YMgInS4 (space group Imma) (600 K) was studied in r2SCAN meta-GGA, where its cubic-to-harmonic force ratio in percent at classical thermal displacements equals 29, its percent of heat-carrying phonon scattering due to four-phonon processes equals 13 and its tunnelling contribution as a percentage of thermal conductivity equals 9.
TlHfS2Cl (space group P2_1/m) (+3% uniaxial strain parallel to [010]) was studied in r2SCAN meta-GGA, where its min. optical phonon freq. at Γ (imag. as negative) equals 26.18 cm^-1, its relative permittivity εr (electronic contribution, averaged over directions) equals 5.804 and its long-wavelength refractive index n∞ averaged over polarisation directions equals 2.409.
MgMn2Pd5 (space group I4/mmm) was studied in r2SCAN + SOC, where its magnetic anisotropy energy density equals -0.21 MJ/m³.
Within GAM, a neutral Hg vacancy in Ag2HgGeTe4 (space group I-4) (32-atom cell, from the pure elements) is found to have an E_f of 1.2 eV.
V6FeIn (space group Pm-3) was studied in r2SCAN meta-GGA, where its ωp equals 2.71 eV, its rms Fermi velocity ⟨v_F²⟩^(1/2) equals 2.57 ×10⁵ m/s, its λ × ρ0 equals 19.0 ×10⁻¹⁶ Ω m² and its spin polarization P of the electric current equals -38 %.
Ta6GaPt (space group Pm-3) was studied in r2SCAN meta-GGA, where its density of states N(E) averaged over approximately EF ± 0.4 eV equals 1.020 states/eV per atom.
Ti2Rh9Pd (space group P4/mmm) was studied in r2SCAN meta-GGA, where its absolute value of the nuclear quadrupole coupling constant of palladium equals 40.3 MHz and its highest pure quadrupole resonance frequency of palladium equals 12.1 MHz.
Te_Sc in wolframite-type ScTaO4 (space group P2/c) (sublattice concentration 1/8) was studied in HSE06 hybrid DFT, where its computed largest Eg near the Fermi energy equals 2.440 eV, its computed highest occupied to lowest unoccupied eigenvalue gap equals 1.760 eV, its cell spin magnetic moment equals 1 Bohr magnetons and its maximum atom-resolved spin moment equals 0.263 Bohr magnetons.
SnSb2Te4(0001) covered by ZnGeO3(0001) was studied in r2SCAN+rVV10, where its interfacial work of separation equals 0.438 J/m^2, its shortest interatomic distance across the interface equals 2.90 angstrom and its interfacial dipole energy equals 0.640 eV.
Within GGA-PBEsol, TaCuAl6 (space group P4/mmm) is found to have a density of states N(E) averaged over approximately EF ± 0.4 eV of 0.506 states/eV per atom.
Within r2SCAN with HSE06 band edges, N_O in TiSn3O8 (space group Immm) (site multiplicity 4, Wyckoff letter h, frac. coords 0 0.2 0.5) is found to have a (3+/2+) thermodynamic transition level below the conduction band edge of 3.22 eV, a (0/−) thermodynamic transition level above the valence band edge of 2.30 eV and a (0/−) thermodynamic transition level below the conduction band edge of 1.46 eV.
Within r2SCAN+rVV10, BiRhRuO6 (space group C2) is found to have a ΔHf of -1.1 eV/atom.